Simulation summary

When Rb2HgB9Se9 (P-1, triclinic) is calculated with r²SCAN, the n-type DOS effective mass is 0.72 mₑ, the Nc at 300 K is 1.5e+19 cm⁻³, the energy separation between the two lowest conduction bands is 0.19 eV, the effective mass of a hole (m*h) is 2.8 mₑ, the valence band DOS mass is 4.7 mₑ and the VB effective density of states at 300 K is 2.6e+20 cm⁻³. When Y2SnI2 (R-3m) is calculated with r2SCAN+rVV10, the n-type DOS effective mass is 2.4 mₑ, the Nc at 300 K is 9.5e+19 cm⁻³, the energy separation between the two lowest conduction bands is 1.78 eV, the effective mass of a hole (m*h) is 0.75 mₑ, the valence band DOS mass is 1.7 mₑ and the VB effective density of states at 300 K is 5.4e+19 cm⁻³.